Calculated properties

r²SCAN+rVV10 run on C24H18CuN8O2 [P-1] finished: energy separation to the next valence band of the same spin = 0.43 eV
PBEsol run on A-gadolinium sesquioxide(0001) slab, t_film = 11.7 Å finished: maximum site-projected spin moment = 6.777 μ_B
r2SCAN run on Sc2MnIn [P4/mmm] finished: Re ε_r at 633 nm wavelength = 3.8, imaginary part of the relative permittivity at 633 nm = 13
r²SCAN+rVV10 run on C17H17NO4Zn [C2] finished: energy per unit area required to peel a layer from the bulk = 10.0 meV/Å^2, exfoliation energy = 6 meV/atom, ionisation energy I of the free-standing layer = 5.18 eV, single-layer electron affinity = 1.11 eV, geometric thickness of one layer (without vdW radii) = 16.77 Å